Computed values

According to r2SCAN, HfZr3Nb8 (No. 160) has an unscreened plasma frequency of 4.03 eV, a Fermi-surface rms average of vF of 2.66 ×10⁵ m/s, an interconnect figure of merit ρλ of 8.91 ×10⁻¹⁶ Ω m², an ωp,min of 3.85 eV, a ħω_p (max) of 4.12 eV and a resistivity scaling figure of merit ρλ for the best axis of 8.57 ×10⁻¹⁶ Ω m². According to r2SCAN, Sc3TiNi8 (No. 160) has an unscreened plasma frequency of 2.71 eV, a Fermi-surface rms average of vF of 2.03 ×10⁵ m/s, an interconnect figure of merit ρλ of 16.3 ×10⁻¹⁶ Ω m², an ωp,min of 2.36 eV, a ħω_p (max) of 2.87 eV and a resistivity scaling figure of merit ρλ for the best axis of 14.8 ×10⁻¹⁶ Ω m². At the r2SCAN level, RuInSn (No. 129) shows an unscreened plasma frequency of 3.97 eV, a Fermi-surface rms average of vF of 6.52 ×10⁵ m/s, an interconnect figure of merit ρλ of 20.7 ×10⁻¹⁶ Ω m², an ωp,min of 3.97 eV, a ħω_p (max) of 3.98 eV and a resistivity scaling figure of merit ρλ for the best axis of 20.2 ×10⁻¹⁶ Ω m². At the r2SCAN level, Nb3MoIr4 (No. 47) shows an unscreened plasma frequency of 6.25 eV, a Fermi-surface rms average of vF of 5.73 ×10⁵ m/s, an interconnect figure of merit ρλ of 7.82 ×10⁻¹⁶ Ω m², an ωp,min of 5.48 eV, a ħω_p (max) of 6.83 eV and a resistivity scaling figure of merit ρλ for the best axis of 6.89 ×10⁻¹⁶ Ω m². At the r2SCAN level, Hf4GeSiC2 (P-6m2) shows an unscreened plasma frequency of 4.85 eV, a Fermi-surface rms average of vF of 6.32 ×10⁵ m/s, an interconnect figure of merit ρλ of 14.3 ×10⁻¹⁶ Ω m², an ωp,min of 4.24 eV, a ħω_p (max) of 5.13 eV and a resistivity scaling figure of merit ρλ for the best axis of 13.7 ×10⁻¹⁶ Ω m². At the r2SCAN level, Sr2Pt3AuSi4 (No. 115) shows an unscreened plasma frequency of 4.69 eV, a Fermi-surface rms average of vF of 6.39 ×10⁵ m/s, an interconnect figure of merit ρλ of 15.0 ×10⁻¹⁶ Ω m², an ωp,min of 2.24 eV, a ħω_p (max) of 5.52 eV and a resistivity scaling figure of merit ρλ for the best axis of 10.9 ×10⁻¹⁶ Ω m². According to r2SCAN, BaMgIn2Ga (No. 119) has an unscreened plasma frequency of 3.88 eV, a Fermi-surface rms average of vF of 6.69 ×10⁵ m/s, an interconnect figure of merit ρλ of 24.2 ×10⁻¹⁶ Ω m², an ωp,min of 2.70 eV, a ħω_p (max) of 4.35 eV and a resistivity scaling figure of merit ρλ for the best axis of 20.3 ×10⁻¹⁶ Ω m². At the r2SCAN level, TaVMo14 (No. 65) shows an unscreened plasma frequency of 7.46 eV, a Fermi-surface rms average of vF of 8.15 ×10⁵ m/s, an interconnect figure of merit ρλ of 7.63 ×10⁻¹⁶ Ω m², an ωp,min of 7.14 eV, a ħω_p (max) of 7.62 eV and a resistivity scaling figure of merit ρλ for the best axis of 7.34 ×10⁻¹⁶ Ω m². According to r2SCAN, MgFeRuP2 (No. 119) has an unscreened plasma frequency of 2.55 eV, a Fermi-surface rms average of vF of 2.66 ×10⁵ m/s, an interconnect figure of merit ρλ of 22.1 ×10⁻¹⁶ Ω m², an ωp,min of 2.41 eV, a ħω_p (max) of 2.62 eV and a resistivity scaling figure of merit ρλ for the best axis of 21.1 ×10⁻¹⁶ Ω m². According to r2SCAN, ScMoB2 (No. 26) has an unscreened plasma frequency of 4.43 eV, a Fermi-surface rms average of vF of 4.96 ×10⁵ m/s, an interconnect figure of merit ρλ of 12.8 ×10⁻¹⁶ Ω m², an ωp,min of 2.28 eV, a ħω_p (max) of 6.66 eV and a resistivity scaling figure of merit ρλ for the best axis of 5.69 ×10⁻¹⁶ Ω m². At the r2SCAN level, Ta2CuSi (No. 38) shows an unscreened plasma frequency of 4.35 eV, a Fermi-surface rms average of vF of 5.28 ×10⁵ m/s, an interconnect figure of merit ρλ of 13.9 ×10⁻¹⁶ Ω m², an ωp,min of 4.09 eV, a ħω_p (max) of 4.69 eV and a resistivity scaling figure of merit ρλ for the best axis of 12.0 ×10⁻¹⁶ Ω m². According to r2SCAN, Mn2AuGa (No. 123) has an unscreened plasma frequency of 3.71 eV, a Fermi-surface rms average of vF of 4.73 ×10⁵ m/s, an interconnect figure of merit ρλ of 18.2 ×10⁻¹⁶ Ω m², an ωp,min of 3.57 eV, a ħω_p (max) of 3.97 eV and a resistivity scaling figure of merit ρλ for the best axis of 14.9 ×10⁻¹⁶ Ω m². According to r2SCAN, NdAgAs2 (No. 129) has an unscreened plasma frequency of 5.06 eV, a Fermi-surface rms average of vF of 10.9 ×10⁵ m/s, an interconnect figure of merit ρλ of 23.1 ×10⁻¹⁶ Ω m², an ωp,min of 0.99 eV, a ħω_p (max) of 6.16 eV and a resistivity scaling figure of merit ρλ for the best axis of 15.7 ×10⁻¹⁶ Ω m². At the r2SCAN level, HfTi2Rh5 (No. 55) shows an unscreened plasma frequency of 2.91 eV, a Fermi-surface rms average of vF of 3.26 ×10⁵ m/s, an interconnect figure of merit ρλ of 21.3 ×10⁻¹⁶ Ω m², an ωp,min of 2.79 eV, a ħω_p (max) of 3.09 eV and a resistivity scaling figure of merit ρλ for the best axis of 17.9 ×10⁻¹⁶ Ω m². According to r2SCAN, Ir2ZrAl (No. 123) has an unscreened plasma frequency of 6.25 eV, a Fermi-surface rms average of vF of 7.74 ×10⁵ m/s, an interconnect figure of merit ρλ of 10.6 ×10⁻¹⁶ Ω m², an ωp,min of 5.98 eV, a ħω_p (max) of 6.77 eV and a resistivity scaling figure of merit ρλ for the best axis of 8.92 ×10⁻¹⁶ Ω m². At the r2SCAN level, AgIn (No. 59) shows an unscreened plasma frequency of 7.13 eV, a Fermi-surface rms average of vF of 11.9 ×10⁵ m/s, an interconnect figure of merit ρλ of 12.1 ×10⁻¹⁶ Ω m², an ωp,min of 6.32 eV, a ħω_p (max) of 7.63 eV and a resistivity scaling figure of merit ρλ for the best axis of 10.7 ×10⁻¹⁶ Ω m².